crystal & symmetry & method & remark & result \\
\hline
TaMoAuAl5 & Pmm2 & r2SCAN-L & - & volume of the conventional unit cell 124.5 Å³; number of atoms in the cell 8 \\
rhombohedral K2O & R-3m, rhombohedral & HSE06+D3 & - & volume of the conventional unit cell (hexagonal axes, Z = 3) 232.1 Å³ \\
rhombohedral Pt4GeSi3 & R3m, rhombohedral & DFT (PBE) & - & volume of the conventional unit cell (hexagonal axes) 372.9 Å³; number of formula units Z 3 \\
triclinic K3NiO2(SeO3) & P-1, triclinic & r2SCAN+U & - & volume of the conventional unit cell 387.8 Å³; number of formula units Z 2 \\
sylvanite (AgAuTe4) & - & revPBE+D3 & - & volume of the conventional unit cell 311.5 Å³; number of formula units Z 2 \\
Nb & - & DFT (PBEsol) & - & volume of the conventional unit cell (2 atoms) 34.97 Å³; volume per atom 17.48 Å³ \\
monoclinic Sr3MgSi2O8 & C2/c, monoclinic & DFT (r2SCAN) & - & volume of the conventional unit cell 715.7 Å³; number of formula units Z 4 \\
tetragonal DyAgTl2 & I4/mmm, tetragonal & DFT (r2SCAN) & - & volume of the conventional unit cell (Z = 4) 382.7 Å³; volume per atom 23.92 Å³ \\
monoclinic Cu4Bi2O & P2_1, monoclinic & r2SCAN+rVV10 & - & volume of the conventional unit cell (Z = 10) 1261 Å³; volume per atom 18.02 Å³ \\
LiZrPdGa & F-43m & PET-OMAD-S+D3(BJ) (machine-learned potential) & - & volume of the conventional unit cell (Z = 4) 236.8 Å³ \\
rhombohedral CrZnTe2 & R-3m, rhombohedral & DFT (PBE) & not the ground state & volume of the conventional unit cell (hexagonal axes, 12 atoms) 290.4 Å³ \\
tetragonal NbVO5 & P4/nmm, tetragonal & PET-MAD-S 1.6 (machine-learned potential) & - & volume of the conventional unit cell (14 atoms) 189.5 Å³ \\
Ca4CuO5 & I4/m & MACE-MPA-0 (machine-learned potential) & - & volume of the conventional unit cell 265.8 Å³; number of formula units Z 2; volume per atom 13.29 Å³ \\
monoclinic HfSeS & Cm, monoclinic & PBE+D3(BJ) & - & volume of the conventional unit cell (18 atoms) 415.8 Å³ \\
alpha-CaF2 & - & revPBE+D3(BJ) & - & volume of the conventional unit cell (Z = 4) 168.4 Å³ \\
monoclinic Cs2Ce4Cu4S9 & C2/m, monoclinic & DFT (r2SCAN) & - & volume of the conventional unit cell 942.0 Å³; number of formula units Z 2 \\
rhombohedral Hf2NbSe6 & R-3, rhombohedral & r2SCAN+D3(BJ) & - & volume of the conventional unit cell (hexagonal axes) 646.2 Å³; number of atoms in the cell 27; volume per atom 23.93 Å³ \\
Heusler NbNi2Ga & - & HSE12s & - & volume of the conventional unit cell 206.9 Å³; number of atoms in the cell 16; volume per atom 12.93 Å³ \\
orthorhombic Sc6Ni5 & Immm, orthorhombic & DFT (r2SCAN) & - & volume of the conventional unit cell 368.3 Å³; number of formula units Z 2; volume per atom 16.74 Å³ \\
tetragonal SrLaRu2Sn2 & P4mm, tetragonal & MACE-MPA-0 (machine-learned potential) & - & volume of the conventional unit cell 155.5 Å³; number of formula units Z 1 \\
rhombohedral AgAsSe2 & R-3m, rhombohedral & B3LYP & - & volume of the conventional unit cell (hexagonal axes, Z = 3) 276.6 Å³ \\
orthorhombic Co5Pt & Cmmm, orthorhombic & r2SCAN+rVV10 & - & volume of the conventional unit cell (Z = 2) 139.4 Å³ \\
orthorhombic In2S3 & Cmc2_1, orthorhombic & r2SCAN+D3(BJ) & - & volume of the conventional unit cell 476.1 Å³; number of formula units Z 4 \\
rhombohedral CdZn4Se4Te & R3m, rhombohedral & CHGNet 0.3.0 (machine-learned potential) & - & volume of the conventional unit cell (hexagonal axes) 774.5 Å³; number of formula units Z 3; volume per atom 25.82 Å³ \\